{"formula": "Sn3Li2", "sg": "P4/mmm", "xc": "r²SCAN", "total solar absorptance of a smooth, flat surface [%]": 18, "Q_LSP (−ε′/ε″) at 800 nm": 1.91, "spectral reflectance at 800 nm [%]": 73, "luminous transmittance in daylight (10 nm film) [%]": 21, "difference in %R between polarizations (λ = 800 nm) [points]": 50, "intermediate-to-maximum principal plasma frequency ratio": 1}
{"formula": "ScCo2Al", "sg": "Fm-3m", "xc": "r²SCAN", "total solar absorptance of a smooth, flat surface [%]": 48, "Q_LSP (−ε′/ε″) at 633 nm": 0.00, "spectral reflectance at 633 nm [%]": 51, "luminous transmittance in daylight (10 nm film) [%]": 25, "difference in %R between polarizations (λ = 633 nm) [points]": 0, "intermediate-to-maximum principal plasma frequency ratio": 1}
{"formula": "ThTe2Se", "sg": "Cmcm", "xc": "r2SCAN+rVV10", "total solar absorptance of a smooth, flat surface [%]": 47, "Q_LSP (−ε′/ε″) at 1550 nm": 2.09, "spectral reflectance at 1550 nm [%]": 69, "difference in %R between polarizations (λ = 1550 nm) [points]": 66}
{"formula": "Cu4BaAs2", "sg": "R-3m", "xc": "r2SCAN+rVV10", "total solar absorptance of a smooth, flat surface [%]": 56, "Q_LSP (−ε′/ε″) at 1550 nm": 0.00, "spectral reflectance at 1550 nm [%]": 41, "luminous transmittance in daylight (10 nm film) [%]": 28, "difference in %R between polarizations (λ = 1550 nm) [points]": 22, "intermediate-to-maximum principal plasma frequency ratio": 1}